First-principles data

Crystal	Space group	System	Theory	Calculated band-gap energy [eV]
monoclinic benzene (C6H6)	P21/c	+3% biaxial strain in the (001) plane	PBEsol+D3(BJ)	4.29